Computed values

r²SCAN predicts that KNaTeO₃·3H₂O (space group P31c) has a C_V at 50 K of 52 J/(mol K), a C_V at 100 K of 118 J/(mol K), a C_V at 200 K of 183 J/(mol K), a C_V at 298 K of 222 J/(mol K), a C_V at 600 K of 280 J/(mol K) and a C_V at 1000 K of 314 J/(mol K).
r²SCAN+U predicts that Ca₂Cr₂O₇ (space group P-1) has a C_V at 50 K of 31 J/(mol K), a C_V at 100 K of 91 J/(mol K), a C_V at 200 K of 167 J/(mol K), a C_V at 298 K of 207 J/(mol K), a C_V at 600 K of 252 J/(mol K) and a C_V at 1000 K of 265 J/(mol K).